Simulation summary

When wurtzite AlP (P63mc) is calculated with SevenNet-l3i5+D3(BJ) (machine-learned potential), the unit cell volume is 81.07 Å³ and the number of formula units Z is 2.
When MgHg3S4 (P-43m) is calculated with DFT-LDA, the unit cell volume is 195.1 Å³ and the number of formula units Z is 1.
When C7H10N2O5 (#4) is calculated with r2SCAN+rVV10, the unit cell volume is 387.4 Å³, the number of atoms in the cell is 48 and the volume per atom is 8.070 Å³.
We ran PET-OMat-S (machine-learned potential) on TiNi2 (#227) and found that its unit cell volume (Z = 8) is 299.1 Å³.
When bismuthyl nitrate (#39) is calculated with r2SCAN meta-GGA, the unit cell volume is 327.4 Å³ and the number of atoms in the cell is 24.
When Cs2Ga2P2O (C2/m) is calculated with GGA-PBEsol, the unit cell volume (Z = 2) is 339.9 Å³ and the volume per atom is 24.28 Å³.
We ran GGA-PBEsol on CoNiGeSi (#6) and found that its unit cell volume is 97.97 Å³ and its number of atoms in the cell is 8.
We ran GGA-PBEsol on LaYBi (#69) and found that its unit cell volume (Z = 8) is 711.6 Å³.
We ran r2SCAN+rVV10 on CdAsO2Cl (#11) and found that its unit cell volume (Z = 2) is 166.0 Å³.
When BeHgGeTe4 (#82) is calculated with SevenNet-0 (machine-learned potential), the unit cell volume is 435.5 Å³ and the number of formula units Z is 2.
When Ta2VP3 (#174) is calculated with GGA-PBEsol, the unit cell volume (Z = 1) is 99.90 Å³.
We ran r2SCAN meta-GGA on LaPtGa (#62) and found that its unit cell volume (12 atoms) is 259.1 Å³.
When GeSSe (#186) is calculated with DFT-LDA, the unit cell volume is 118.3 Å³ and the number of formula units Z is 2.
We ran r2SCAN+rVV10 on lead sulfate (#40) and found that its unit cell volume is 316.6 Å³, its number of formula units Z is 4 and its volume per atom is 13.19 Å³.
When GeSc2S4 (#67) is calculated with GGA-PBEsol (remark: doubtful: it relaxed to a cell whose proportions differ from the given one's by over 8%), the unit cell volume (28 atoms) is 557.9 Å³.
We ran r2SCAN meta-GGA on Ni3Au2AgGa2 (#38) and found that its unit cell volume (16 atoms) is 226.2 Å³.
When MoRh3Zn2 (#123) is calculated with PET-OMat-S (machine-learned potential), the unit cell volume (Z = 1) is 84.74 Å³ and the volume per atom is 14.12 Å³.
When BAlAsSb (#156) is calculated with GGA-PBEsol, the unit cell volume is 83.09 Å³, the number of formula units Z is 1 and the volume per atom is 20.77 Å³.
When beta-lithium phosphate (#31) is calculated with r2SCAN meta-GGA, the unit cell volume is 153.3 Å³ and the number of formula units Z is 2.
We ran GGA-PBEsol on Fe8Al2Si (C2/m) and found that its unit cell volume (22 atoms) is 240.0 Å³.
We ran r2SCAN+rVV10 on B2SeS2 (#155) and found that its unit cell volume (hexagonal axes) is 1219 Å³ and its number of atoms in the cell is 45.
We ran SCAN on KNCO (#160) and found that its unit cell volume (hexagonal axes) is 231.9 Å³, its number of formula units Z is 3 and its volume per atom is 19.33 Å³.
When MgSnN2 (P3m1) is calculated with PBE+D3(BJ), the unit cell volume (Z = 1) is 56.07 Å³.
We ran PET-OMat-S (machine-learned potential) on Cu2Pb3Se3Te2 (#166) and found that its unit cell volume (hexagonal axes, Z = 3) is 771.7 Å³.
We ran GGA-PBEsol on LiAl3Si6 (#51) and found that its unit cell volume (Z = 2) is 367.8 Å³ and its volume per atom is 18.39 Å³.
When Ti2AgAl (P4/mmm) is calculated with r2SCAN meta-GGA, the unit cell volume is 66.40 Å³ and the number of formula units Z is 1.
When Ca2GaSnN (#11) is calculated with r2SCAN+rVV10, the unit cell volume (Z = 2) is 220.6 Å³ and the volume per atom is 22.06 Å³.
When NaCdP (#186) is calculated with GGA-PBEsol, the unit cell volume (Z = 2) is 149.9 Å³.
When BaPb5Sr2Ta4O18 (#174) is calculated with SevenNet-0 (machine-learned potential), the unit cell volume is 499.8 Å³ and the number of atoms in the cell is 30.
When HfSi3C4 (#156) is calculated with GGA-PBE, the unit cell volume (8 atoms) is 90.64 Å³.
We ran DFT-LDA on NbMn4In (F-43m) (remark: doubtful) and found that its unit cell volume (Z = 4) is 303.6 Å³.
When MgLaLuSiO6 (#146) is calculated with r2SCAN meta-GGA, the unit cell volume (hexagonal axes) is 320.5 Å³ and the number of formula units Z is 3.